First-principles data

ordered Zr$_{0.25}$Ti$_{0.75}$C [#65] / hybrid DFT (HSE06) / volume: 10.7 Å³/atom
AlSc$_2$N$_3$ [#12] / DFT (PBEsol) / lowest optical phonon at the zone centre (negative if imaginary): 162.1 cm⁻¹
CuBSe$_2$ [#33], Se self-interstitial (Se$_{\mathrm{i}}$) / r2SCAN with HSE06 band edges / emission width at 300 K (hole capture at charge -2): 0.21 eV
ZnIr$_2$V [#123], biaxially strained by -2% in the (001) plane / hybrid DFT (HSE06) / density of states within about 0.2 eV of the Fermi level: 0.529 states/eV per atom / mean Fermi velocity: 6.293 10⁵ m/s / energy relative to the unstrained cell: 10.44 meV/atom / mean in-plane stress, positive in tension: -6.602 GPa